Al2(CN2)3 in R-3c was studied in HSE06, where its unit cell volume (hexagonal axes, 66 atoms) equals 704.9 Å³.
Within r2SCAN, Ti4Be5Si3 in P2/m is found to have a unit cell volume (Z = 1) of 140.9 Å³.
Within r2SCAN+rVV10, nickel(III) sulfide in Pmmn is found to have a unit-cell volume (Z = 2) of 180.2 Å³.
Within r2SCAN, Cu6Zn2Al in P-3m1 is found to have a unit cell volume (Z = 2) of 218.5 Å³.